Calculated properties

Crystal & Symmetry & Theory & Remark & Result \\
\hline
Pd2Se3 & C2/m, no. 12 & DFT-r2SCAN & - & unit cell volume 432.4 Å³; number of atoms in the cell 20 \\
BaMnAs & P4/nmm & HSEsol & doubtful: it relaxed to a cell whose proportions differ from the given one's by over 8% & unit cell volume (6 atoms) 178.9 Å³; volume per atom 29.81 Å³ \\